DFT results

Crystal & Space group & Functional & Result & expt. \\
\hline
NaLiVBr6 & C2 & r²SCAN+U+rVV10 shifted to the HSE06 gap & principal index of refraction at λ = 589 nm with vibration direction 35° from c 2.32; refractive index n$_{b}$ at 589 nm 2.38; refractive index for 589 nm light polarised at an angle of 36° to the a-axis 2.49 & - \\
triclinic C$_{24}$H$_{16}$Au$_{2}$N$_{8}$Pt & P-1, triclinic & r²SCAN+rVV10 shifted to the HSE06 gap & refractive index for 589 nm light polarised at an angle of 6° to the a-axis 1.78; principal index of refraction at λ = 589 nm with vibration direction 14° from c 2.14; RI (λ = 589 nm, close to the ac-plane normal) 2.35 & - \\
orthorhombic Co$_{6}$OF$_{11}$ & Amm2, orthorhombic & r²SCAN+U shifted to the HSE06 gap & a-axis refractive index at 589 nm 1.72; refractive index n$_{b}$ at 589 nm 1.60; real part of the refractive index for E ∥ c at 589 nm 2.01 & - \\
NaPbClF2 & Cmcm & r²SCAN shifted to the HSE06 gap+SOC & a-axis refractive index at 589 nm 1.88; refractive index n$_{b}$ at 589 nm 1.82; real part of the refractive index for E ∥ c at 589 nm 1.87 & - \\
monoclinic Ba$_{2}$SiPo$_{2}$S$_{2}$ & P2$_{1}$/m, monoclinic & r²SCAN shifted to the HSE06 gap+SOC & refractive index n$_{b}$ at 589 nm 2.77; refractive index at 589 nm nearly normal to the bc plane 2.85; principal index of refraction at λ = 589 nm with vibration direction 3° from c 3.50 & - \\
monoclinic C$_{8}$H$_{16}$N$_{2}$O$_{6}$ & P2$_{1}$/c, monoclinic & r²SCAN+rVV10 shifted to the HSE06 gap & real part of the refractive index for E ∥ c at 589 nm 1.68; refractive index n$_{b}$ at 589 nm 1.70; n(589 nm) for E ⊥ bc 1.81 & - \\
Ca2AgWO6 & P21/c & r²SCAN shifted to the HSE06 gap & principal index of refraction at λ = 589 nm with vibration direction 12° from c 2.05; refractive index n$_{b}$ at 589 nm 2.24; refractive index for 589 nm light polarised at an angle of 47° to the a-axis 2.28 & - \\
trigonal Yb$_{3}$P$_{6}$O$_{6}$N$_{8}$ & P-3, trigonal & r²SCAN shifted to the HSE06 gap & ordinary-ray index of refraction at a wavelength of 589 nm 1.93; real part of the refractive index for E ∥ c at 589 nm 1.96 & - \\
triclinic C$_{16}$H$_{14}$N$_{2}$O$_{2}$S & P-1, triclinic & r²SCAN+rVV10 shifted to the HSE06 gap & refractive index for 589 nm light polarised at an angle of 23° to the a-axis 1.71; principal index of refraction at λ = 589 nm with vibration direction 28° from c 1.89; n(589 nm) at 51° from the b axis 2.07 & - \\
ZrI2 & P-1 & r²SCAN+rVV10 shifted to the HSE06 gap & n(589 nm) at 45° from the b axis 2.64; principal index of refraction at λ = 589 nm with vibration direction 14° from c 2.86; refractive index for 589 nm light polarised at an angle of 31° to the a-axis 3.37 & - \\
monoclinic KCe(SO$_{4}$)$_{2}$·H$_{2}$O & P2$_{1}$/c, monoclinic & r²SCAN+U shifted to the HSE06 gap & refractive index n$_{b}$ at 589 nm 1.55; principal index of refraction at λ = 589 nm with vibration direction 47° from c 1.57; refractive index for 589 nm light polarised at an angle of 19° to the a-axis 1.58 & refractive index = 1.557 (single crystal, at 488 nm, least principal value, 298 K) \\
Fe(BF4)F & C2/c & r²SCAN+U shifted to the HSE06 gap & n(589 nm) for E ⊥ bc 1.38; refractive index n$_{b}$ at 589 nm 1.38; real part of the refractive index for E ∥ c at 589 nm 1.41 & - \\
hexagonal Nd$_{3}$UO$_{6}$Cl$_{3}$ & P6$_{3}$/m, hexagonal & r²SCAN shifted to the HSE06 gap & ordinary-ray index of refraction at a wavelength of 589 nm 2.15; real part of the refractive index for E ∥ c at 589 nm 2.20 & - \\
monoclinic KLiNpSe$_{3}$ & P2$_{1}$/m, monoclinic & r²SCAN+rVV10 shifted to the HSE06 gap & refractive index for 589 nm light polarised at an angle of 30° to the a-axis 2.24; principal index of refraction at λ = 589 nm with vibration direction 45° from c 2.55; refractive index n$_{b}$ at 589 nm 2.57 & - \\
PbBiO2Cl & Cmcm & r²SCAN shifted to the HSE06 gap & a-axis refractive index at 589 nm 2.37; refractive index n$_{b}$ at 589 nm 2.30; real part of the refractive index for E ∥ c at 589 nm 2.38 & - \\
triclinic MnInF$_{4}$ & P-1, triclinic & r²SCAN+U shifted to the HSE06 gap & principal index of refraction at λ = 589 nm with vibration direction 43° from c 1.74; n(589 nm) at 50° from the b axis 1.77; refractive index for 589 nm light polarised at an angle of 48° to the a-axis 2.08 & - \\
trigonal TlSrUCl$_{6}$ & P-31c, trigonal & r²SCAN+U shifted to the HSE06 gap & ordinary-ray index of refraction at a wavelength of 589 nm 1.79; real part of the refractive index for E ∥ c at 589 nm 1.75 & - \\
BaZrMoN4 & P21/m & r²SCAN shifted to the HSE06 gap & refractive index n$_{b}$ at 589 nm 2.60; refractive index at 589 nm normal to the ab plane 2.62; a-axis refractive index at 589 nm 2.86 & - \\
Li2Pb3US6 & #12 & r²SCAN shifted to the HSE06 gap & refractive index for 589 nm light polarised at an angle of 3° to the a-axis 2.72; refractive index n$_{b}$ at 589 nm 2.75; refractive index at 589 nm for light polarized nearly perpendicular to the ab plane 2.89 & - \\
W3Te4Se2 & P-6m2 & r²SCAN+rVV10 shifted to the HSE06 gap & ordinary-ray index of refraction at a wavelength of 589 nm 4.71; real part of the refractive index for E ∥ c at 589 nm 3.54 & - \\
triclinic AuPS$_{4}$ & P-1, triclinic & r²SCAN+rVV10 shifted to the HSE06 gap & n(589 nm) at 37° from the b axis 2.32; refractive index for 589 nm light polarised at an angle of 28° to the a-axis 2.43; principal index of refraction at λ = 589 nm with vibration direction 40° from c 3.29 & - \\
Mg2PbBi2 & P-3m1 & r²SCAN+rVV10 shifted to the HSE06 gap & ordinary-ray index of refraction at a wavelength of 589 nm 5.84; real part of the refractive index for E ∥ c at 589 nm 7.78 & - \\
NbVCo2Si2 & Pm & r²SCAN shifted to the HSE06 gap & refractive index at 589 nm for light polarized nearly perpendicular to the ab plane 5.78; refractive index for 589 nm light polarised at an angle of 7° to the a-axis 5.87; refractive index n$_{b}$ at 589 nm 5.90 & - \\
monoclinic Rb$_{6}$InP$_{3}$S$_{14}$ & C2/c, monoclinic & r²SCAN+rVV10 shifted to the HSE06 gap & principal index of refraction at λ = 589 nm with vibration direction 22° from c 2.07; refractive index n$_{b}$ at 589 nm 2.10; refractive index for 589 nm light polarised at an angle of 39° to the a-axis 2.23 & - \\
orthorhombic Li$_{2}$Se$_{2}$O$_{7}$ & Pnma, orthorhombic & r²SCAN shifted to the HSE06 gap & a-axis refractive index at 589 nm 1.69; refractive index n$_{b}$ at 589 nm 1.70; real part of the refractive index for E ∥ c at 589 nm 1.69 & - \\
KBr2Cl & Cm & r²SCAN+rVV10 shifted to the HSE06 gap & principal index of refraction at λ = 589 nm with vibration direction 45° from c 1.61; refractive index n$_{b}$ at 589 nm 1.64; refractive index for 589 nm light polarised at an angle of 37° to the a-axis 2.84 & - \\
triclinic C$_{22}$H$_{26}$N$_{4}$O$_{4}$ & P-1, triclinic & r²SCAN+rVV10 shifted to the HSE06 gap & n(589 nm) at 41° from the b axis 1.62; refractive index for 589 nm light polarised at an angle of 25° to the a-axis 1.71; principal index of refraction at λ = 589 nm with vibration direction 41° from c 1.81 & - \\
Cs$_{3}$HSe$_{2}$O$_{8}$ phase III & - & r²SCAN shifted to the HSE06 gap & refractive index at 589 nm for light polarized nearly perpendicular to the ab plane 1.62; refractive index n$_{b}$ at 589 nm 1.64; refractive index for 589 nm light polarised at an angle of 4° to the a-axis 1.66 & - \\
monoclinic K$_{3}$Tl$_{2}$Br$_{5}$ & C2/m, monoclinic & r²SCAN+rVV10 shifted to the HSE06 gap & refractive index n$_{b}$ at 589 nm 1.88; refractive index for 589 nm light polarised at an angle of 10° to the a-axis 1.89; principal index of refraction at λ = 589 nm with vibration direction 47° from c 1.90 & - \\
AgBiSe2 & Fdd2 & r²SCAN shifted to the HSE06 gap+SOC & a-axis refractive index at 589 nm 4.33; refractive index n$_{b}$ at 589 nm 4.57; real part of the refractive index for E ∥ c at 589 nm 4.46 & - \\
rhombohedral Rb$_{2}$AgNp$_{3}$O$_{12}$ & R-3m, rhombohedral & r²SCAN shifted to the HSE06 gap & ordinary-ray index of refraction at a wavelength of 589 nm 2.38; real part of the refractive index for E ∥ c at 589 nm 2.23 & - \\
monoclinic Cs$_{2}$PbI$_{4}$ & C2/m, monoclinic & r²SCAN shifted to the HSE06 gap+SOC & refractive index for 589 nm light polarised at an angle of 13° to the a-axis 2.22; principal index of refraction at λ = 589 nm with vibration direction 12° from c 2.27; refractive index n$_{b}$ at 589 nm 2.35 & - \\